Simulation summary

## Al₃Cu₂Ir (P3̄m1)
BLYP results
enthalpy of formation: -0.5 eV/atom

## NaO₇P₂Tl (P1̄)
r2SCAN results
2p orbital population per O atom (occupied states): 5.0
occupied O 2p band center relative to the valence band maximum: -2.72 eV

## monoclinic gallium(III) sulfide (Cc), electrons
HSE06 + spin-orbit coupling results
maximum PF/τ at room temperature with a Seebeck coefficient of at least 100 μV/K in magnitude: 2.1 ×10¹⁰ W/(m K² s)
maximum PF/τ at 600 K with a Seebeck coefficient of at least 100 μV/K in magnitude: 5.9 ×10¹⁰ W/(m K² s)

## O₄SeTe (Cc), Sb_Te center, Δμ at the growth limit of lowest defect ΔHf
r2SCAN with HSE06 band edges results
remark: further charges may be stable
E_f(q = +1, EF = E_VBM): -0.44 eV
E_f(q = -1, EF = E_VBM): 2.39 eV

## Br₈Gd₄H₃K (Pmm2)
r2SCAN results
enthalpy of formation: -1.7 eV/atom

## Co₃SiY₂ (R3̄m)
r2SCAN results
Vzz(Y): 1.19 ×10²¹ V/m²
(Vxx − Vyy)/Vzz at the Y site: 0.00
Vzz(Co): 3.20 ×10²¹ V/m²
(Vxx − Vyy)/Vzz at the Co site: 0.52
magnitude of the Co quadrupole coupling constant: 32.5 MHz
highest zero-field quadrupole resonance frequency of the Co nuclei: 6.77 MHz

## rock-salt TiC (Fm-3m), -1.5% uniaxial strain along [001]
GFN1-xTB (tight binding) results
lowest optical phonon frequency at Γ (imaginary shown as negative): 365.5 1/cm

## BiInLa₂O₇ (Imma), 300 K
r2SCAN results
phonon frequency below which 50% of the heat is carried: 45 1/cm
phonon frequency below which 90% of the heat is carried: 125 1/cm

## Mg(XeF2)2(AsF6)2 (Pbam)
r2SCAN+rVV10 results
remark: without LO-TO splitting
maximum zone-center phonon frequency (no LO-TO splitting): 758 1/cm

## Sm3BeCrS7 (P63)
r2SCAN results
remark: 4f levels left out
energy above the convex hull: 34 meV atom⁻¹
mass density: 4.91 g/cm^3
net magnetic moment excluding 4f moments: 0.00 μB per formula unit

## Ca₃Fe₂Ge₇ (Cmmm)
r2SCAN results
mean Bader effective charge QB of Ca: 1.37 e
mean Bader effective charge QB of Fe: -0.09 e
mean Bader effective charge QB of Ge: -0.56 e

## I-42d AgAlTe2(101) on F-43m CdTe(110)
r2SCAN+rVV10 with HSE06 band edges results
valence band offset ΔEv (positive if lower in the substrate): -0.0304 eV
conduction band offset ΔEc (positive if lower in the substrate): 0.640 eV

## dichromium nitride (P2/c)
r2SCAN results
maximum spin moment within an atomic sphere: 2.23 Bohr magnetons

## Ir₂MoNi (I4/mmm), 193Ir Mössbauer spectrum
r2SCAN results
isomeric shift of iridium referred to Ir metal: 0.91 mm/s

## HfO₈SrV₂ (C2/m), holes
r2SCAN + spin-orbit coupling results
Seebeck coefficient (1e+18 cm⁻³ doping, 600 K): 736 μV/K
Seebeck coefficient (1e+19 cm⁻³ doping, 600 K): 538 μV/K
Seebeck coefficient (1e+20 cm⁻³ doping, 600 K): 342 μV/K
Seebeck coefficient (1e+21 cm⁻³ doping, 600 K): 162 μV/K

## Cs2Pt3Se4 (Fmmm)
MACE-MPA-0 (machine-learned potential) results
enthalpy of formation: -0.7 eV/atom

## AgGaTe₃Zn (Cm), Si_Ga center, Δμ at the growth limit of lowest defect ΔHf
r2SCAN+rVV10 with HSE06 band edges results
energy of defect formation with the Fermi level at the gap centre: 0.83 eV

## SeSr₃Te₂ (P3̄m1), 300 K
r2SCAN+rVV10 results
cutoff frequency for 50% of the phonon heat transport in 100 nm grains: 68 1/cm
cutoff frequency for 90% of the phonon heat transport in 100 nm grains: 112 1/cm

## La6WO12 (R-3)
r2SCAN results
density of states effective mass for electrons: 13 m_e
NC (300 K): 1.2e+21 cm^-3
spacing of the two lowest CBs: 0.06 eV
effective hole mass: 5.6 m_e
DOS effective mass m*_DOS (holes): 15 m_e
effective density of states in the valence band at room temperature: 1.4e+21 cm^-3

## β-Al₀.₅In₀.₅GaO₃/β-Ga₂O₃ heterojunction, strained to β-Al₁.₂₅In₀.₅Ga₀.₂₅O₃ (001)
a dielectric-dependent hybrid + spin-orbit coupling results
conduction band offset ΔEc (positive if lower in the first layer): 0.019 eV
calculated bandgap of the first layer: 4.789 eV
calculated bandgap of the second layer: 4.970 eV

## IrLi₃Mg₂Ni₂O₈ (Cmm2)
r2SCAN+U results
enthalpy of formation: -1.9 eV/atom

## O₆ScY₃ (R3̄), (145̄0) facet, terminated by O over Y₃O₅, from the bulk band edges
HSE06 results
VBM depth below vacuum: 5.9 eV

## Mo₆TiV (P4/mmm)
r2SCAN results
L*: 82
a* (CIELAB colour): 0.00
b* coordinate in CIELAB colour space: 3
C*: 3

## Cl₈LiNaY₂ (Cmmm)
r2SCAN+rVV10 shifted to the HSE06 gap results
long-wavelength refractive index: 1.71
high-frequency relative permittivity: 2.94
index of refraction at 589 nm: 1.74
long-wavelength birefringence: 0.057
Δn(589 nm): 0.063
Abbe number (νd): 40

## Al₂NiPt₆ (Fmmm), (010) facet
r2SCAN results
surface energy γ: 1.6 J/m2

## Zr2InC (R3m), on the lattice of Nb2InC
PBEsol results
ρ(300 K): 14 μΩ-cm

## cristobalite-like germanium diselenide (I4̄2d)
HSE06+D3 results
calculated electronic band gap: 2.2 eV
measured: GeSe2 (amorphous): optical gap 2.24 eV (298 K, approximate)

## AuBi, (10-10) film, about 12 Å thick, with Pb for the outermost Bi
r2SCAN results
calculated electronic band gap: 0.0 eV

## C₁₇H₁₃ClN₄O (P1̄)
r2SCAN+rVV10 results
enthalpy of formation: 0.0 eV/atom

## potassium terephthalate (P2₁/c)
r2SCAN+rVV10 results
calculated electronic band gap: 3.6 eV

## CdSnAs2 (P-4m2), +2.4% biaxial strain in the (001) plane
r2SCAN results
lowest optical phonon frequency at Γ (imaginary shown as negative): 48.27 1/cm
κl,avg (300 K): 11.12 W/(m K)
300 K lattice thermal conductivity (LTC) transverse to the c axis: 11.96 W/(m K)
phonon thermal conductivity along the c-axis at room temperature: 9.433 W/(m K)
isotropic average of the lattice thermal conductivity tensor at room temperature in the absence of isotopic disorder: 11.42 W/(m K)
measured: unstrained CdSnAs2 (I-42d): thermal conductivity 4 W/(m K) (298 K); unstrained CdSnAs2 (chalcopyrite, I-42d): thermal conductivity 4 W/(m K) (300 K)

## gallium arsenide, Hᵢ-B_Ga complex
HSE06 results
remark: shallow levels aren't counted
maximum stable charge: 1 e
lowest stable charge state q_min: -1 e